| Formula | Symmetry | Method | Remark | Alloy formation enthalpy from the Fm3̄m parent compounds Mg₂Si and Sr₂Si [meV atom⁻¹] |
|---|---|---|---|---|
| cubic SrMgSi (strontium magnesium silicide) | F4̄3m | HSE06 | doubtful: it includes the strain energy of another functional's geometry | 1.340 |